DFT results

We ran r2SCAN meta-GGA on Ba1 Ga1 [R3̄m] (uniaxial strain ∥ [112̄0]: +1.5%) and found that its lowest ω_opt(Γ) (< 0 if imaginary) is 32.61 1/cm.
We ran EAM (force field) on Ti3Cu4 [I4/mmm] (+2% biaxial strain in the (001) plane, other dimensions held) (remark: doubtful: it relaxed to a cell whose proportions differ from the given one's by over 8%) and found that its lowest ω_opt(Γ) (< 0 if imaginary) is 93.03 1/cm.
We ran GFN1-xTB (tight binding) on C5 Nb1 Si4 [I4̄] and found that its lowest ω_opt(Γ) (< 0 if imaginary) is 178.4 1/cm.
We ran PET-OMAD-S (machine-learned potential) on MoSi2-type AlAu₂ and found that its lowest ω_opt(Γ) (< 0 if imaginary) is 88.59 1/cm.
We ran GGA-PBEsol on Cs6 S1 Se1 Te2 [P3] and found that its lowest ω_opt(Γ) (< 0 if imaginary) is 40.59 1/cm, its mean high-frequency relative permittivity is 4.166 and its direction-averaged n(0) is 2.041.
We ran r2SCAN meta-GGA on In2 Ru1 [Fddd] (under 3 GPa) and found that its lowest ω_opt(Γ) (< 0 if imaginary) is 48.22 1/cm.
When AgAuTe2 [C2/m] is calculated with r2SCAN meta-GGA, the lowest ω_opt(Γ) (< 0 if imaginary) is 35.32 1/cm.
We ran GGA-PBEsol on MgPt2Al [I4/mmm] (on the lattice of MgPt2In) and found that its lowest ω_opt(Γ) (< 0 if imaginary) is 48.60 1/cm.
We ran GGA-PBEsol on Nb1 Pt1 Zn1 [Cmcm] and found that its lowest ω_opt(Γ) (< 0 if imaginary) is 79.42 1/cm.
When Ir2 Nb1 Ru4 Ta1 [I4/mmm] (keeping the TaNbRu₄Ni₂ lattice) is calculated with GGA-PBEsol, the lowest ω_opt(Γ) (< 0 if imaginary) is 108.9 1/cm.
When Mg4S2SeTe [I-42m] is calculated with SevenNet-l3i5 (machine-learned potential), the lowest ω_opt(Γ) (< 0 if imaginary) is 87.25 1/cm.
We ran GGA-PBEsol on N1 Zn2 [Pnnm] and found that its lowest ω_opt(Γ) (< 0 if imaginary) is 67.91 1/cm.